At the Stillinger-Weber (force field) level, Hg2Cd5S4Se3 (space group R3m) shows a volume of the unit cell (hexagonal axes, Z = 3) of 1097 Å³.